Crystal; Space group; Case; Theory; Remark; Result
Ba3PtPd8; #166; -; DFT (PBEsol); -; formation energy per atom -0.49 eV/atom
La2Zn5Ge3; #72; -; DFT (r2SCAN); -; "Ge 4s PDOS per atom integrated over occupied states 1.5; occupied Ge 4s band centre relative to EF -9.11 eV; Ge 4p PDOS per atom integrated over occupied states 3.5; occupied Ge 4p band centre relative to EF -3.32 eV"
Sr2LaUO6; #14; -; hybrid DFT (HSE06); -; computed direct band gap 3.90 eV
Sc2Ni2Ge3; #63; (001)-plane biaxial strain: -1.5%; DFT (r2SCAN); -; "lattice constant a 3.876 Å; b 16.77 Å; c 6.631 Å; volumetric mass density 6.551 g/cm³; average nearest-neighbor distance 2.463 Å; min. Ni–1NN distance 2.323 Å"
TiTa2Ir; P42/mmc; -; hybrid DFT (HSE06); -; density of electronic states g(E) within roughly 0.2 eV on either side of the Fermi level 0.549 states/eV per atom
VSiO(PO4)2; #130; -; r2SCAN+U; -; "G 48.0 GPa; Young's modulus 99.4 GPa; Poisson's ratio (μ) 0.04; volumetric mass density 3.04 g/cm³; bulk modulus (K) 34.7 GPa; universal anisotropy 0.48"
CrNi5Cu2; #139; -; DFT (r2SCAN); -; "magnetic polarization J 0.57 T; spin polarization P at the Fermi energy -24 %"
a-Si0.61Ti0.3Nb0.09O2.045; -; -; r2SCAN+rVV10; a learned potential made the glass; "harmonic heat capacity at 100 K 0.258 J/(g K); harmonic heat capacity at 150 K 0.394 J/(g K); harmonic heat capacity at 200 K 0.506 J/(g K); harmonic heat capacity at 250 K 0.597 J/(g K); harmonic heat capacity at room temperature 0.671 J/(g K); harmonic heat capacity at 400 K 0.781 J/(g K)"
cubic yttrium oxide; #206; calcium–hafnium defect pair (Ca_{Y}–Hf_{Y}); DFT (r2SCAN); at or just beyond a band edge in HSE06; E(-/2-) - E_VBM 5.05 eV
ordered Mg7In0.5Ga0.5; #123; aluminum-on-gallium substitution, 1 of 4 replaced; PET-OMAD-S (machine-learned potential); -; substitution energy 0.36 eV
ordered GeTe0.5Se0.5; #26; T = 300 K; r2SCAN+rVV10; -; "upper cut-off frequency enclosing 50% of the integrated spectral thermal conductivity κ(ω) for 100 nm grains 62 cm^-1; upper cut-off frequency enclosing 90% of the integrated spectral thermal conductivity κ(ω) for 100 nm grains 121 cm^-1"
HfMo2 on c-BN(001); -; -; r2SCAN with HSE06 band edges; this method failed its lab check; "n-SBH 3.28 eV; p-SBH 2.50 eV"
BaCe2ZnP4; Cmcm; -; r2SCAN+rVV10; -; formation energy per atom -1.28 eV/atom
wolframite-type gallium tantalate; -; silicon-on-gallium substitution, at the allowed chemical potentials that minimize its formation energy; r2SCAN with HSE06 band edges; -; "defect formation energy of the +1 charge state for EF at the valence band edge -2.67 eV; defect formation energy of the 0 charge state for EF at the valence band edge 1.82 eV; defect formation energy of the -1 charge state for EF at the valence band edge 6.81 eV"
CuSn; #63; -; DFT (r2SCAN); -; "unscreened free-carrier plasma energy ħω_p 8.39 eV; lowest bare plasma energy over all polarisations 7.63 eV; lowest plasmon energy 14.20 eV; plasmonic quality factor −ε1/ε2 at 633 nm 0.86; total solar absorptance of an opaque surface 22 %; daylight transmittance of a 10 nm film 17 %"
CaBi; P4/mmm; -; r2SCAN+rVV10; -; shortest Ca–Bi bond length 3.41 Å
palladium silicide; #225; -; WC; -; density of electronic states g(E) within roughly 0.4 eV on either side of the Fermi level 0.480 states/eV per atom
C12H14MgN4O10; P-1; -; r2SCAN+rVV10; -; electron effective mass 4.50 mₑ
Sr2Pt7AlAs3; I-4m2; -; DFT (r2SCAN); -; "average Bader charge of Sr 1.43 e; average Bader charge of Pt -0.67 e; average Bader charge of Al 2.09 e; average Bader charge of As -0.09 e"
LaNiO3; R-3c; -; hybrid DFT (HSE06); -; largest sphere-integrated Ni moment magnitude 1.19 μ_B
Na2SrGeS4; #161; -; r2SCAN shifted to the HSE06 gap; -; "refractive index for 589 nm light polarised normal to the c axis 2.13; refractive index nc at 589 nm 2.17"
AgCuZnSnTe4; #82; temperature: 300; r2SCAN+rVV10; -; "r2SCAN Boltzmann-transport lattice thermal conductivity κl along the best-conducting direction at room temperature 3.57 W/(m·K); isotopically pure average lattice thermal conductivity at room temperature (r2SCAN, BTE) 3.45 W/(m·K); four-phonon contribution to the total scattering rate of heat-carrying phonons at room temperature (dispersion-corrected r2SCAN) 20.9 %; phonon mean free path at which the normalized cumulative κL reaches 0.5 (BTE with r2SCAN, T = 300 K) 126.6 nm; aa component of the lattice thermal conductivity tensor at room temperature (BTE with r2SCAN force constants) 3.57 W/(m·K); r2SCAN lattice thermal conductivity κL in the b direction at room temperature from the phonon Boltzmann equation 3.57 W/(m·K)"
La2Ag2In3; C2/m; -; DFT (r2SCAN); -; formation energy per atom -0.47 eV/atom
V5Pd; C2/m; -; DFT (PBEsol); -; θD from elastic constants 436.8 K
BaAl2SiSe6; P1; -; DFT (r2SCAN); -; lowest optical phonon frequency at Γ (imaginary shown as negative) 46.77 cm^-1
Na8SnSb4; Fd-3m; -; r2SCAN and r2SCAN+rVV10; -; maximum polar-mode LO frequency ωLO 204 cm^-1
CsCrP2Se3S4; #5; -; r2SCAN+rVV10; -; "density of states effective mass for electrons 7.3 mₑ; Nc at room temperature 4.9e+20 cm^-3; E(next same-spin CB) − E(lowest CB) 0.00 eV; mh 2.0 mₑ; hole DOS mass mdh 3.8 mₑ; effective valence band density of states (300 K) 1.8e+20 cm^-3"
(IrxRh1−x)2P (x = 0.738); #225; random mixed crystal; DFT (r2SCAN); -; formation energy per atom -0.57 eV/atom
NbGe2 on 4H-SiC(000-1); -; -; r2SCAN with HSE06 band edges; this method failed its lab check; "n-SBH 2.14 eV; p-SBH 1.00 eV"
NbV3Te8; #8; -; r2SCAN+rVV10; -; magnetization M 0.00 μ_B/atom
Ca6Mg5Al2Si11O36; #1; -; DFT (r2SCAN); -; "energy above hull (E_hull) 5 meV atom⁻¹; cohesive energy per atom 6.24 eV/atom; volumetric mass density 3.30 g/cm³"
Fm-3m Pt(111) on P-62m Pd2Ge(10-10), fit 2; -; -; r2SCAN+rVV10; -; "interface separation energy 3.58 J m⁻²; shortest interatomic distance across the interface 2.43 Å; work function of Pt minus that of Pd2Ge 1.10 eV"